{"compound": "K6O2S", "space_group": "P-31m", "method": "DFT-PBEsol", "B_0 [GPa]": 18}